Computed values

According to DFT-r2SCAN, BaCaO4 in P-1 has a volume of the unit cell of 90.60 Å³ and a number of formula units Z of 1. At the DFT (LDA) level, Sn6NiCo2 in P-3m1 shows a unit cell volume of 168.6 Å³ and a number of atoms in the cell of 9. At the LDA+U level, ordered Mg0.5Zn0.5O in P3m1 shows a volume of the unit cell of 45.86 Å³ and a number of atoms in the cell of 4. According to DFT-r2SCAN, SnAlAg4Sb2 in P-4m2 has a cell volume (8 atoms) of 174.3 Å³. According to r2SCAN+rVV10, Y2AsI2 in P-3m1 has a cell volume V of 157.9 Å³ and a number of formula units Z of 1. According to PET-MAD-S 1.6+D3(BJ) (machine-learned potential), CuPt-ordered Ga2PAs has a cell volume V (hexagonal axes) of 253.9 Å³ and a number of formula units Z of 3. According to r2SCAN+rVV10, Ga3AsS3 in Cc has a cell volume (Z = 4) of 619.4 Å³. At the DFT-r2SCAN level, AlB2P2As in I-4m2 shows a volume of the unit cell of 181.2 Å³ and a number of atoms in the cell of 12. According to DFT-r2SCAN, PuLaO5 in C2/c has a cell volume (Z = 4) of 471.0 Å³. According to DFT-r2SCAN, UBiCsO6 in Imma has a unit cell volume of 674.3 Å³ and a number of atoms in the cell of 36. According to DFT-r2SCAN, SnZn2As3 in Cm has a volume of the unit cell of 289.6 Å³, a number of formula units Z of 2 and a volume per atom of 24.13 Å³. According to DFT-r2SCAN, TcI2Cl2 in P2/c has a cell volume of 345.6 Å³, a number of formula units Z of 2 and a volume per atom of 34.56 Å³. According to DFT-r2SCAN, La2AgInS5 in Cmc21 has a cell volume V (36 atoms) of 817.2 Å³ and a volume per atom of 22.70 Å³. At the PET-OMat-S (machine-learned potential) level, In4AgTa5 in P4/mmm shows a unit cell volume of 192.8 Å³ and a number of formula units Z of 1. According to HISS, Na3FeSiCO7 in P21/m (remark: not the ground state) has a unit-cell volume of 299.0 Å³ and a number of atoms in the cell of 26. At the DFT-r2SCAN level, MoRu2Si in P4/mmm shows a unit cell volume (Z = 1) of 53.68 Å³ and a volume per atom of 13.42 Å³. According to r2SCAN+rVV10, Ta2Ba3RaO9 in P63/m has a volume of the unit cell of 529.2 Å³ and a number of formula units Z of 2. According to PET-OMat-S (machine-learned potential), RuWTa in P3m1 has a unit-cell volume (Z = 1) of 48.76 Å³ and a volume per atom of 16.25 Å³. According to MACE-MPA-0 (machine-learned potential), Na3Ba3PBi2 in P-62m has a conventional cell volume of 310.6 Å³ and a number of atoms in the cell of 9. At the DFT-r2SCAN level, Y2ScIn3N6 in Pm shows a unit cell volume of 183.6 Å³ and a number of formula units Z of 1. According to CHGNet 0.3.0 (machine-learned potential), Ba3V2O3S4 in P63 has a volume of the unit cell (Z = 2) of 551.4 Å³. According to DFT-r2SCAN, WTiO4 in Pmn21 has a volume of the unit cell (12 atoms) of 130.3 Å³. At the PBE+D3(BJ) level, trigonal Te in P3121 shows a volume of the conventional unit cell of 98.14 Å³, a number of atoms in the cell of 3 and a volume per atom of 32.71 Å³. At the PET-OMAD-S (machine-learned potential) level, ordered Cd0.2Mg0.8Se in I-4m2 shows a cell volume (20 atoms) of 531.2 Å³ and a volume per atom of 26.56 Å³.